[r2SCAN] KSbBrF3 [P-1, no. 2]: EFG tensor eigenvalue V_zz for K = -0.98 ×10²¹ V/m², K-site field-gradient asymmetry parameter = 0.14, magnitude of the K quadrupole coupling constant = 1.43 MHz, highest pure quadrupole resonance frequency of potassium = 0.718 MHz, EFG tensor eigenvalue V_zz for Sb = -29.9 ×10²¹ V/m², Sb-site field-gradient asymmetry parameter = 0.33
[r²SCAN+rVV10] C14H14Cl2CuN2O2 [P-1, no. 2]: mean atoms-in-molecules (AIM) charge on N = -1.30 e, mean atoms-in-molecules (AIM) charge on H = 0.10 e, mean atoms-in-molecules (AIM) charge on Cu = 1.11 e, mean atoms-in-molecules (AIM) charge on C = 0.27 e, mean atoms-in-molecules (AIM) charge on O = -1.19 e, mean atoms-in-molecules (AIM) charge on Cl = -0.67 e
[r2SCAN] Sc2S [P4/nmm]: modulus of rigidity (G) = 50.1 GPa, E-modulus = 124 GPa, ν = 0.24, ρ = 3.28 g/cm^3, modulus of hydrostatic compression = 76.8 GPa, Ranganathan–Ostoja-Starzewski anisotropy index = 0.68
[r²SCAN+U] KNaNp2Br8 [P-1, no. 2]: magnetic moment per atom = 0.7 Bohr magnetons per atom
[r²SCAN+U] Fe2GeO4 [I41/a, no. 88]: pressure coefficient of the band gap dE_g/dP = 15.3 meV/GPa, calculated volume deformation potential of the band gap a_V = -2.85 eV, calculated direct band gap deformation potential ∂E_g,dir/∂ln V = -2.89 eV, slope of ln(magnetic moment) vs. ln(volume) = 0.06, modulus of hydrostatic compression = 187 GPa [lab value: Fe2GeO4 (Fd-3m): bulk modulus 196 GPa]
[r2SCAN] zinc blende CrN: real dielectric function ε_1(633 nm) = -4.5, imaginary permittivity ε″ at 633 nm = 16
[HSE06+D3(BJ)] TaS2 [R-3m, no. 166], +2.25% shear strain between [11-20] and [0001]: calculated energy band gap = 0.0 eV
[r2SCAN] Zr3Al2O [P4132]: modulus of rigidity (G) = 91.8 GPa, E-modulus = 227 GPa, ν = 0.24, ρ = 5.71 g/cm^3, modulus of hydrostatic compression = 144 GPa, Ranganathan–Ostoja-Starzewski anisotropy index = 0.00
[BEEF-vdW] Ru2Rh2Co [R3m, no. 160]: magnetic moment per atom = 0.4 Bohr magnetons per atom
[r2SCAN] SrLa2TiO6 [R-3]: single-crystal elastic constant C13 = 46.70 GPa, single-crystal elastic constant C33 = 180.6 GPa, single-crystal elastic constant C44 = 36.31 GPa, Voigt-Reuss-Hill Poisson ratio ν_VRH = 0.308, polycrystalline longitudinal sound velocity = 5.502 km/s, transverse elastic wave velocity in the polycrystal = 2.895 km/s
[r2SCAN] Ge7Si9 [P1]: DOS effective mass m_d* of the conduction band = 0.69 mₑ, conduction-band effective DOS at 300 K = 1.4e+19 cm^-3, CB1–CB2 separation = 0.02 eV, effective mass of holes = 0.29 mₑ, density-of-states mass m_d* for holes = 0.68 mₑ, effective valence band density of states (300 K) = 1.4e+19 cm^-3
[r²SCAN+rVV10] Li3Hg3Sn [R3m]: mean atomic volume = 19 Å³/atom
[r²SCAN+rVV10] C2H3KN4O4 [P21/c, no. 14]: elastic stiffness C11 = 66.7 GPa, elastic stiffness C12 = 15.7 GPa, elastic stiffness C13 = 18.2 GPa, elastic stiffness C22 = 28.5 GPa, elastic stiffness C23 = 18.1 GPa, elastic stiffness C33 = 28.7 GPa
[r²SCAN+rVV10] ordered Sn0.5Ge0.5Se [Pmn21, no. 31]: intralayer electron effective mass = 0.30 mₑ, DOS effective mass m_d* of the conduction band = 0.58 mₑ, conduction-band effective DOS at 300 K = 1.1e+19 cm^-3, CB1–CB2 separation = 0.43 eV, effective mass of holes = 0.32 mₑ, hole eff. mass (in-plane) = 0.23 mₑ
[a dielectric-dependent hybrid + spin-orbit coupling] junction between BiInO3 and BaxSr1−xZrO3 (x = 0.5) grown on BiInO3(001): valence band offset (BiInO3 relative to Ba0.5Sr0.5ZrO3) = 1.121 eV, calculated E_g(BiInO3) = 3.432 eV, calculated E_g(Ba0.5Sr0.5ZrO3) = 5.537 eV
[r²SCAN with HSE06 band edges] Zn3P2S8 [P-4n2], Zn on S's site, site 8i at 0.02 0.75 0.86: charge-state transition level (0/+2) referenced to the VBM = 2.20 eV, charge-state transition level (0/+2) under the CBM = 1.25 eV, charge-state transition level (−1/0) referenced to the VBM = 2.63 eV, charge-state transition level (−1/0) under the CBM = 0.83 eV